## antiperovskite Mn₃NiN
r²SCAN results
cell volume V (5 atoms): 58.40 Å³
volume per atom: 11.68 Å³

## Y2Cr2O7 (I41/a)
r2SCAN+U results
unit-cell volume (44 atoms): 491.9 Å³

## Se2 Ta1 (No. 58)
PBE results
cell volume: 257.8 Å³
number of atoms in the cell: 12
volume per atom: 21.48 Å³

## Cu1 O4 Tc1 (No. 82)
r2SCAN+rVV10 results
volume of the unit cell: 180.2 Å³
number of formula units Z: 2

## Al1 As6 In5 (No. 156)
N12 results
conventional cell volume: 325.1 Å³
number of atoms in the cell: 12
volume per atom: 27.09 Å³

## inverse perovskite Sc₃InN
HSE06 results
unit cell volume (Z = 1): 88.37 Å³
volume per atom: 17.67 Å³

## AgRuF8 (P-1)
PBE results
cell volume V (Z = 1): 164.7 Å³

## NiAs-type NiS
PBEsol results
cell volume V (Z = 2): 50.98 Å³

## Al5 Ba1 Pt3 (No. 63)
r²SCAN results
unit-cell volume (36 atoms): 693.4 Å³
volume per atom: 19.26 Å³

## Fe1 O6 Ru1 Sr1 (No. 149)
PBEsol+U results
remark: doubtful: the cell isn't fully relaxed
unit cell volume: 121.5 Å³
number of formula units Z: 1

## MnV2Se3 (P-6m2)
r²SCAN results
unit cell volume: 342.7 Å³
number of formula units Z: 3
volume per atom: 19.04 Å³

## Co1 Na1 O4 Sn1 (No. 174)
r²SCAN results
unit cell volume (Z = 3): 220.5 Å³
volume per atom: 10.50 Å³

## Cd5 Mg1 S5 Se1 (No. 8)
PBEsol results
volume of the conventional unit cell: 599.2 Å³
number of atoms in the cell: 24

## C1 Nb1 Sn1 Ti1 (No. 186)
SG4 results
cell volume: 119.2 Å³
number of formula units Z: 2

## O2 Rb1 Tl1 (No. 166)
r²SCAN results
unit cell volume (hexagonal axes, 12 atoms): 202.2 Å³
volume per atom: 16.85 Å³

## S2 Zr1 (No. 227)
PBEsol results
unit cell volume: 1087 Å³
number of atoms in the cell: 48

## Bi1 In2 Se1 (No. 166)
r²SCAN results
cell volume V (hexagonal axes): 334.7 Å³
number of formula units Z: 3

## YMg2 (P6/mmm)
BLYP results
volume of the conventional unit cell (Z = 1): 80.75 Å³

## Cu1 Pt1 Zr2 (No. 123)
RPBE results
cell volume V: 74.02 Å³
number of formula units Z: 1

## Pb1 Sn1 (No. 119)
PBEsol results
cell volume: 116.7 Å³
number of atoms in the cell: 4
volume per atom: 29.18 Å³

## NbC (P63/mmc)
SevenNet-0 (machine-learned potential) results
unit cell volume (Z = 2): 45.61 Å³

## LaBO3 (R3m)
HSE06 results
unit-cell volume (hexagonal axes): 184.7 Å³
number of atoms in the cell: 15

## Ta5 W4 (No. 139)
PET-OMAD-S (machine-learned potential) results
unit cell volume: 300.9 Å³
number of formula units Z: 2
volume per atom: 16.72 Å³

## β-LiAl (No. 227)
SevenNet-l3i5 (machine-learned potential) results
cell volume V: 256.1 Å³
number of atoms in the cell: 16
volume per atom: 16.00 Å³

## Ga2 N4 Sr3 (No. 52)
HSE06 results
unit cell volume: 579.6 Å³
number of atoms in the cell: 36

## B1 C4 Cu1 N4 (No. 215)
r²SCAN results
volume of the unit cell (Z = 1): 156.3 Å³
volume per atom: 15.63 Å³

## Cs1 K1 S2 Te1 (No. 36)
r2SCAN+rVV10 results
volume of the unit cell: 646.4 Å³
number of formula units Z: 4

## Au1 N2 Sn1 Ti4 (No. 187)
r²SCAN results
unit cell volume: 110.4 Å³
number of atoms in the cell: 8

## Sn (No. 63)
r²SCAN results
unit-cell volume (24 atoms): 915.0 Å³
volume per atom: 38.13 Å³

## As4 Pb2 Si1 Sn1 (No. 82)
PBEsol results
remark: doubtful: it relaxed to a cell whose proportions differ from the given one's by over 8%
unit-cell volume: 419.6 Å³
number of formula units Z: 2

## Al2 C1 Te1 (No. 122)
r²SCAN results
cell volume V (Z = 4): 298.7 Å³

## As1 Ga1 In4 Sb4 (No. 160)
rMS-RPBEl results
unit cell volume (hexagonal axes): 995.2 Å³
number of atoms in the cell: 30